DD-RSH-CAM gives an O vacancy in triclinic W2La2O9 (Wyckoff 2i, at 0.18 0.53 0.9 in direct coordinates) (remark: further charges may be stable) a (2+/+) level relative to the valence band maximum of 4.30 eV, a (2+/+) level's depth below the conduction band minimum of 1.29 eV, a (+/0) level relative to the valence band maximum of 5.24 eV and a (+/0) level's depth below the conduction band minimum of 0.35 eV.

r2SCAN with HSE06 band edges gives interstitial Zr in Zr3O3N2 [Cmcm] (remark: further charges may be stable) a (+/0) level relative to the valence band maximum of 3.18 eV and a (+/0) level's depth below the conduction band minimum of 0.90 eV.

r2SCAN+rVV10 with HSE06 band edges gives the H interstitial in ScSbSe3 [P2_1/m] a (+/−) level relative to the valence band maximum of 0.49 eV and a (+/−) level's depth below the conduction band minimum of 0.64 eV.

DD-RSH-CAM predicts that a Ge-on-Mg antisite in chalcopyrite magnesium germanium arsenide has a (2+/+) level relative to the valence band maximum of 0.93 eV, a (2+/+) level's depth below the conduction band minimum of 0.79 eV, a (+/0) level relative to the valence band maximum of 1.17 eV and a (+/0) level's depth below the conduction band minimum of 0.55 eV.

r2SCAN with HSE06 band edges gives Co substituting for Nb in ferroelectric LN (remark: further charges may be stable) a (0/−) level relative to the valence band maximum of 1.83 eV, a (0/−) level's depth below the conduction band minimum of 3.20 eV, a (−/2−) level relative to the valence band maximum of 2.23 eV, a (−/2−) level's depth below the conduction band minimum of 2.81 eV, a (2−/3−) level relative to the valence band maximum of 3.03 eV and a (2−/3−) level's depth below the conduction band minimum of 2.00 eV.

hybrid DFT (HSE06) predicts that interstitial K in KNa2O(OH) [I4mm] has a (+/0) level relative to the valence band maximum of 3.80 eV and a (+/0) level's depth below the conduction band minimum of 0.04 eV.

r2SCAN+rVV10 with HSE06 band edges gives the H interstitial in CdAg2GeTe3Se [Cm] (remark: further charges may be stable) a (+/−) level relative to the valence band maximum of 0.56 eV and a (+/−) level's depth below the conduction band minimum of 0.08 eV.

hybrid DFT (HSE06) predicts that P substituting for Se in InSe3 [P1] (Wyckoff site 1a, x = 0.98, y = 0.73, z = 0.35) has a (+/−) level relative to the valence band maximum of 0.48 eV and a (+/−) level's depth below the conduction band minimum of 0.93 eV.

r2SCAN with HSE06 band edges gives a Li vacancy in alpha-lithium orthoborate (reduced coordinates (0.22, 0.02, 0.89), position 4e) (remark: further charges may be stable) a (0/−) level relative to the valence band maximum of 1.75 eV and a (0/−) level's depth below the conduction band minimum of 5.52 eV.

hybrid DFT (HSE06) predicts that Ca vacancy in SrCa8As6 [R-3] (site 6c at 0 0 0.33) has a (0/−) level relative to the valence band maximum of 0.04 eV, a (0/−) level's depth below the conduction band minimum of 2.01 eV, a (−/2−) level relative to the valence band maximum of 0.16 eV and a (−/2−) level's depth below the conduction band minimum of 1.89 eV.

DD-RSH-CAM predicts that a Cd-on-Mg antisite in Cd3MgSe4 [P-43m] has a (2+/0) level relative to the valence band maximum of 0.01 eV and a (2+/0) level's depth below the conduction band minimum of 2.62 eV.

r2SCAN with HSE06 band edges predicts that Mg on Ga's site in ZnGa4As4S [R3m] (site 3a at 0 0 0.4) has a (0/−) level relative to the valence band maximum of 0.04 eV and a (0/−) level's depth below the conduction band minimum of 1.39 eV.